According to r2SCAN+rVV10, tetragonal CsPu2Cl8 [P4/mmm] has a magnetisation of 0.30 T.